DFT results

[r2SCAN+SOC] MoPd2Au2 [P-3m1], (10-10) surface, 9.7 Å film: near-Fermi-level density of states (DOS, window half-width ≈ 0.2 eV) = 0.622 states/eV per atom
[r2SCAN meta-GGA] Au₆HfPd₂, (100) film, ~12 Å thick, indexed on the ordered crystal's axes: near-Fermi-level density of states (DOS, window half-width ≈ 0.2 eV) = 0.428 states/eV per atom